Calculated properties

compound; space group; system; method; band gap of the r2SCAN starting point for G0W0 [eV]
iron chromium rhodium oxide FeCrRh2O6; R3; start: r²SCAN; DFT (r²SCAN); 0.79